Compound  Space group  System  Method  Result
trigonal Ga₂Al₄P₅As  P3m1  (0001) in-plane biaxial strain of -4.5%  HSE06  strain normal to the (0001) plane 2.323 %
orthorhombic Ba₂ZnAlF₉  Pnma  -  r²SCAN shifted to the HSE06 gap  onset of direct absorption at 1 per μm 8.90 eV; theoretical onset above band gap 0.55 eV; onset of direct absorption at 10 per μm 9.78 eV; direct absorption at 589 nm 0.00 per μm; efficiency of an ideal solar cell 0.5 μm thick by direct absorption 0.0 %
tetragonal VCr₅Ge₂  P4̄m2  -  r2SCAN  states at the Fermi level 0.67 per eV per atom
tetragonal Rb₂MoH₄Br₂  I4/mmm  -  PBEsol  density of states within about 0.2 eV of the Fermi level 0.591 states/eV per atom; spin polarisation near the Fermi level 99.31 %; elastic constant C11 35.67 GPa; elastic constant C12 7.48 GPa; elastic constant C13 2.19 GPa; elastic constant C33 37.14 GPa
triclinic SrAl₂(P₂O₇)₂  P1̄  for T = 300 K  r2SCAN  frequency below which heat is carried in 100 nm grains (50%) 136 cm-1; frequency below which heat is carried in 100 nm grains (90%) 423 cm-1
triclinic W₂Rh₂CoAl₅  P1̄  P1̄-ordered  r2SCAN  density of states within about 0.4 eV of the Fermi level 0.406 states/eV per atom; energy relative to the C2/m order 0.605 meV/atom
Cd2Os(CN)6  P-31m  holes  HSE06 with spin–orbit coupling  Seebeck coefficient at 300 K (doping 1e+18 per cm³) 524 μV/K; Seebeck coefficient at 300 K (doping 1e+19 per cm³) 329 μV/K; Seebeck coefficient at 300 K (doping 1e+20 per cm³) 154 μV/K; Seebeck coefficient at 300 K (doping 1e+21 per cm³) 62 μV/K
orthorhombic Ba₂ZnBi₂(110)/rhombohedral NaYS₂(0001)  -  -  r²SCAN+rVV10 with HSE06 band edges  valence offset (film less substrate) 3.29 eV; conduction offset (film less substrate) 0.142 eV
Pnnm CaBr2(010) on I4/mcm Ba3SiO5(110)  -  -  r²SCAN+rVV10 with HSE06 band edges  valence offset (film less substrate) -1.25 eV; conduction offset (film less substrate) -0.31 eV
triclinic SrAg₂NpBr₈  P1̄  -  r²SCAN+U  sizes of spin moments (with spin-orbit coupling, Np) 2.85 μB
tetragonal AgBi(SeO₄)₂  I4̄  -  r2SCAN  powder d 5.15 pm/V; largest d with pump and harmonic polarised alike 7.03 pm/V; Miller ratio 0.110 pm/V
orthorhombic Li₃IrH₄  Cmcm  -  r2SCAN  volume 9.2 Å³/atom